Cu(001) on top of Mo2C(111); r²SCAN+rVV10; work of separation 3.38 J/m²; work of adhesion (at most twice the metal's surface energy) 3.38 J/m²; contact angle 47.7 degrees; spacing 1.14 Å; vs experiment: Cu on Mo2C: work of adhesion 2.5 J/m² (1373 K, liquid metal, nonreactive, contact angle)
I4/mmm In(101) on C2/c Ta2O5(100); r²SCAN+rVV10 (remark: this method failed a lab check: work of separation); work of separation 0.46 J/m²
TaRhCu4 in F-43m; r²SCAN; volume 12.6 Å³/atom
PdNiLiF6 in P42nm; r²SCAN+U; field gradient Vzz (Li) 0.082 ×10²¹ V/m²; field gradient's asymmetry (Li) 0.72; quadrupole coupling size (Li) 0.079 MHz; highest NQR line (Li) 0.043 MHz; field gradient Vzz (Ni) 3.30 ×10²¹ V/m²; field gradient's asymmetry (Ni) 0.77
Mg6ZrO8 in Fm-3m; r²SCAN; highest mode slope 2.6 cm-1/GPa; highest mode Gruneisen parameter 0.51; least Gruneisen parameter of modes from 50 cm-1 0.51; bulk modulus 137 GPa
Al8Fe5 in I-43m; HSE12; density of states within about 0.4 eV of the Fermi level 0.251 states/eV per atom; spin polarisation near the Fermi level -6.94 %; largest spin moment on one atom 2.826 μB
Pd4Ca3Si2 in C2/m; r²SCAN; width of hyperbolic range 0.00 eV; mean interband ε2 from 800 to 2500 nm 28
MgCd5Te6 in C222; DD-r²SCANH; theoretical band gap 2.17 eV
W2BiKO8 in I-4; MACE-MPA-0 (machine-learned potential); lowest optical phonon at the zone centre (negative if imaginary) -45.70 cm⁻¹
orthorhombic SrGd2O4(001)/pyrochlore Gd2Ti2O7(110) stack; r²SCAN+rVV10; work of separation 1.29 J/m²; shortest distance across 1.87 Å; interface dipole -0.43 eV
Al2RuTi in F-43m, (111) in-plane biaxial strain of +1.5%; MVS; theoretical band gap 0.80 eV
Mg2Rh in I4/mcm; SevenNet-l3i5 (machine-learned potential) (remark: without LO-TO splitting); top optical phonon 269 cm-1
Al4Cu2S7 in C2; HSE; theoretical band gap 3.19 eV
CoCl3 in C2/m, sheet, 2-layer slab; GLLB-SC (remark: doubtful); mean electron mass 5.18 m_e
SnCdCu2Se2S2 in Fmm2, Li-for-Cd substitution; r²SCAN with HSE06 band edges; transition level above valence band (0/-1) 0.05 eV; transition level below conduction band (0/-1) 0.81 eV
HgAgF4 in I4/mcm, at T = 300 K; r²SCAN; frequency below which heat is carried (50%) 39 cm-1; frequency below which heat is carried (90%) 203 cm-1
MgCaSrSi2O7 in P21; r²SCAN; elastic constant (C44) 60.4 GPa; elastic constant (C55) 40.8 GPa; elastic constant (C66) 33.0 GPa; elastic constant (C15) 4.2 GPa; elastic constant (C25) 2.0 GPa; elastic constant (C35) -0.3 GPa
ScAl7N8 in Cm; r²SCAN; mean phonon frequency (Sc) 329 cm-1; mean phonon frequency (Al) 423 cm-1; mean phonon frequency (N) 603 cm-1
α-ZnP2O6, at T = 300 K; r²SCAN; median free path (heat carriers) 8.0 nm; median speed (heat carriers) 3.2 km/s; median lifetime (heat carriers) 2.6 ps
MnRbBr3 in P63cm; r²SCAN+U+rVV10; highest phonon frequency 227 cm-1; mean phonon frequency 97 cm-1; Debye temperature of the mean phonon frequency 186 K; widest phonon gap 0 cm-1; zero point energy 18.0 meV/atom; isochoric specific heat at 298 K 0.321 J/(g K)
Ti2TaZn2 in I4/mmm; r²SCAN; field gradient Vzz (Ti) -0.04 ×10²¹ V/m²; field gradient Vzz (Ta) -12.8 ×10²¹ V/m²; field gradient's asymmetry (Ta) 0.04; quadrupole coupling size (Ta) 983 MHz; highest NQR line (Ta) 211 MHz; field gradient Vzz (Zn) -1.41 ×10²¹ V/m²
CoNi2K2O6 in C2/m; HSE; theoretical least direct gap 2.20 eV
AlPdV6 in Pm-3, neutral Pd vacancy, 32 atoms per supercell; r²SCAN+D3(BJ); density of states within about 0.4 eV of the Fermi level 1.254 states/eV per atom
Ti3AgAl4 in P2/m, W substituting for Ti (next to 8 Al and 4 Ti), 8.33% W; MS-B86bl; density of states within about 0.4 eV of the Fermi level 0.643 states/eV per atom